First-principles data

Ru2TiGe (space group Fm-3m), (110) surface, ending in Ru2TiGe over Ru2TiGe by r²SCAN => surface energy σ 2.42 J/m^2
(102) HgCuAgGeTe4 surface (space group I-4, #82) by r²SCAN+rVV10 => surface energy σ 0.42 J/m^2
potassium chlorite (KClO2) (space group Cmcm, #63), (113) surface plane by r²SCAN => surface energy σ 0.01 J/m^2
Zn5Te4Se (space group Imm2), (100) surface by r²SCAN+rVV10 => surface energy σ 0.45 J/m^2
(110) AlMnSi surface (space group I4mm, #107), film thickness 10.6 Å by optPBE-vdW => surface energy σ 1.83 J/m^2
(301) Ni4Co4Fe surface (space group I4/mmm, #139) by r²SCAN => surface energy σ 2.25 J/m^2
(101) Ti4Zr surface (space group I4/m, #87), film thickness 10.5 Å by GGA-PBEsol => surface energy σ 2.04 J/m^2
(100) Ga2Pt2Ca surface (space group I4/mmm, #139), film thickness 4.1 Å by optB88-vdW (remark: doubtful: it includes the strain energy of another functional's geometry) => surface energy σ 1.15 J/m^2
RbCuSe (space group P63/mmc), (11-21) surface by r²SCAN+rVV10 => surface energy σ 0.44 J/m^2
(100) RhLa3C4 surface (space group C2/m, #12) by r²SCAN+rVV10 => surface energy σ 1.27 J/m^2
Mo2O3 (space group R-3c), (01-12) surface by r²SCAN => surface energy σ 1.86 J/m^2
SnSe (space group R3m), (11-26) surface by r²SCAN => surface energy σ 0.29 J/m^2